According to r2SCAN, LiSbS2 (C2/m) has a unit cell volume of 360.2 Å³ and a number of formula units Z of 4.

According to SevenNet-0 (machine-learned potential), hexagonal Ti3Ru3GeSi2 (P-62m) has a unit cell volume (9 atoms) of 133.0 Å³.

At the PBEsol level, tetragonal Y2Zr4Pt5Rh (I4/mmm) shows a unit cell volume of 455.6 Å³ and a number of atoms in the cell of 24.

At the r2SCAN+rVV10 level, monoclinic K3TlF6 (P2_1/c) shows a unit cell volume of 357.8 Å³ and a number of atoms in the cell of 20.

According to PBEsol, monoclinic Sn7Si5 (Cm) has a unit cell volume of 731.3 Å³ and a number of formula units Z of 2.

According to r2SCAN, orthorhombic Sc2Mo3O12 has a unit cell volume (Z = 4) of 1235 Å³.

According to r2SCAN+rVV10, monoclinic Fr2SnSeS2 (C2/m) has a unit cell volume of 918.5 Å³ and a number of atoms in the cell of 24.

According to PET-OMAD-S (machine-learned potential), cubic BaCaAuBi (F-43m) has a unit cell volume of 489.4 Å³ and a number of atoms in the cell of 16.

At the r2SCAN level, tetragonal Mn3Ni (P4/mmm) shows a unit cell volume of 54.04 Å³, a number of formula units Z of 1 and a volume per atom of 13.51 Å³.

According to r2SCAN+rVV10, Ca3MnCuO5 (Imm2) has a unit cell volume (20 atoms) of 242.5 Å³ and a volume per atom of 12.12 Å³.

At the r2SCAN+rVV10 level, Rh4GaGe3 (R3) shows a unit cell volume (hexagonal axes, 24 atoms) of 338.6 Å³ and a volume per atom of 14.11 Å³.

According to PET-OMat-S (machine-learned potential), hexagonal CaLa2Au6 (P6/mmm) has a unit cell volume (9 atoms) of 218.6 Å³.